DFT results

GeAs2Te4 (R-3m, No. 166), -1.2% biaxial strain in the (0001) plane
functional: r2SCAN+rVV10
remark: without LO-TO splitting
highest optical phonon frequency at Γ: 205 1/cm

CaRu2Ge2 (I4/mmm)
functional: DFT-r2SCAN
remark: without LO-TO splitting
highest optical phonon frequency at Γ: 284 1/cm

B33 TiNi (Cmcm, No. 63), -1% biaxial strain in the (001) plane
functional: MACE-MPA-0 (machine-learned potential)
remark: without LO-TO splitting
highest optical phonon frequency at Γ: 218 1/cm

ordered BeCd0.5Hg0.5Te2 (I-4, No. 82)
functional: PBEsol+SOC
remark: without LO-TO splitting
highest optical phonon frequency at Γ: 463 1/cm

PtIrGe (F-43m, No. 216)
functional: optB86b-vdW
remark: without LO-TO splitting
highest optical phonon frequency at Γ: 241 1/cm

RhAsTe (Pca2_1, No. 29)
functional: DFT-PBEsol
remark: without LO-TO splitting
highest optical phonon frequency at Γ: 257 1/cm

Cd4SnSe2Te3 (Cm, No. 8), on the lattice of SnGe4Se2Te3
functional: DFT-PBEsol
remark: without LO-TO splitting
highest optical phonon frequency at Γ: 158 1/cm

AlGa2P3 (I-4m2, No. 119), at 4.5 GPa
functional: DFT-PBEsol
remark: without LO-TO splitting
highest optical phonon frequency at Γ: 468 1/cm

Ga2InP2As (I-4m2, No. 119)
functional: DFT-PBEsol
remark: without LO-TO splitting
highest optical phonon frequency at Γ: 348 1/cm

Zr2O (P-3m1, No. 164)
functional: DFT-r2SCAN
remark: without LO-TO splitting
highest optical phonon frequency at Γ: 406 1/cm

AlAuPd2 (P4/mmm, No. 123)
functional: SOGGA
remark: without LO-TO splitting
highest optical phonon frequency at Γ: 334 1/cm

GaScLi2Se4 (I-4, No. 82)
functional: DFT-PBEsol
remark: without LO-TO splitting
highest optical phonon frequency at Γ: 332 1/cm